With HSE06, we obtain for a Sn(In) center in LiMg₂InSe₄ (Pmn2₁) a transition level ε(1+/0) measured from the VBM of 2.19 eV, a transition level ε(1+/0) measured down from the CBM of 0.92 eV, a transition level ε(0/1-) measured from the VBM of 2.49 eV and a transition level ε(0/1-) measured down from the CBM of 0.62 eV.

With HSE06, we obtain for N on Se's site in CdBeSe2 (Pna21) (site 4a at 0.05 0.6 0.66) a transition level ε(1+/1-) measured from the VBM of 0.35 eV and a transition level ε(1+/1-) measured down from the CBM of 2.47 eV.

With HSE06, we obtain for a Va(P) center in BaCaZnP₂ (Cmc2₁) (site at 0 0.45 0.51, multiplicity 4, Wyckoff letter a) (remark: further charges may be stable) a transition level ε(2+/1+) measured from the VBM of 0.50 eV, a transition level ε(2+/1+) measured down from the CBM of 0.69 eV, a transition level ε(1+/0) measured from the VBM of 1.18 eV and a transition level ε(1+/0) measured down from the CBM of 0.02 eV.

Calculations on Se on As's site in Ca5Ga2As6 (Pbam) (site 4h at 0.16 0.1 0.5) with DD-RSH-CAM (remark: further charges may be stable) yield a transition level ε(1+/1-) measured from the VBM of 0.66 eV and a transition level ε(1+/1-) measured down from the CBM of 0.09 eV.

With HSE06, we obtain for a La(Sr) center in Sr₆YAl(BO₃)₆ (R-3) a transition level ε(1+/1-) measured from the VBM of 5.69 eV, a transition level ε(1+/1-) measured down from the CBM of 1.13 eV, a transition level ε(1-/3-) measured from the VBM of 6.37 eV and a transition level ε(1-/3-) measured down from the CBM of 0.45 eV.

Calculations on a Va(S) center in ordered MgTe₀.₇₅S₀.₂₅ (Pmn2₁) with HSE06 (remark: further charges may be stable) yield a transition level ε(2+/0) measured from the VBM of 1.38 eV, a transition level ε(2+/0) measured down from the CBM of 1.96 eV, a transition level ε(0/1-) measured from the VBM of 3.09 eV and a transition level ε(0/1-) measured down from the CBM of 0.25 eV.

Calculations on Mg(Hf)–Y(Zr) in ordered Hf₀.₅Zr₀.₅O₂ (Pc) (ordered alloy phase) with HSE06 (remark: the host may rearrange around Mg_Hf–Y_Zr(+1); the host may rearrange around Mg_Hf–Y_Zr(0)) yield a transition level ε(1+/0) measured from the VBM of 0.63 eV and a transition level ε(1+/0) measured down from the CBM of 4.96 eV.

With r²SCAN+rVV10 with HSE06 band edges, we obtain for a F(S) center in SrAu₂S₂ (I4₁/amd) a transition level ε(1+/1-) measured from the VBM of 0.71 eV and a transition level ε(1+/1-) measured down from the CBM of 1.72 eV.

With HSE06, we obtain for an Oᵢ center in α-zinc pyrovanadate a transition level ε(0/2-) measured from the VBM of 2.95 eV and a transition level ε(0/2-) measured down from the CBM of 1.09 eV.

With DD-RSH-CAM, we obtain for a Hᵢ center in LaNb₇O₁₂ (P2₁/c) a transition level ε(1+/0) measured from the VBM of 1.18 eV and a transition level ε(1+/0) measured down from the CBM of 0.04 eV.

With r²SCAN with HSE06 band edges, we obtain for a Ruᵢ center in ceria (cerium(IV) oxide) (Fm-3m) (remark: further charges may be stable) a transition level ε(4+/3+) measured from the VBM of 2.03 eV, a transition level ε(4+/3+) measured down from the CBM of 1.49 eV, a transition level ε(3+/2+) measured from the VBM of 2.21 eV and a transition level ε(3+/2+) measured down from the CBM of 1.30 eV.

Calculations on a Va(Cd) center in hexagonal cadmium(II) sulfide with r²SCAN+rVV10 with HSE06 band edges yield a transition level ε(2+/0) measured from the VBM of 0.64 eV, a transition level ε(2+/0) measured down from the CBM of 1.59 eV, a transition level ε(1-/2-) measured from the VBM of 1.10 eV and a transition level ε(1-/2-) measured down from the CBM of 1.13 eV.